Calculations on the CaMg2Cu2 (001) surface [C2/m] (t_film = 10.0 Å) with rev-vdW-DF2 yield a WF of 3.22 eV.
With DFT-r2SCAN, we obtain for the (001) surface of Hf2BN [Cmcm] (9.5 Å film) a WF of 3.60 eV.
Calculations on the (111) surface of NiRu3Ga4 [Pmmm] (no spin) with DFT-r2SCAN yield a WF of 4.66 eV.
With DFT (LDA), we obtain for the Mn5Rh (10-10) surface [P-62m] (t_film = 15.1 Å) (remark: doubtful: the cells may be in different spin or electronic states, so their differences needn't come from the stated change) a WF of 4.57 eV.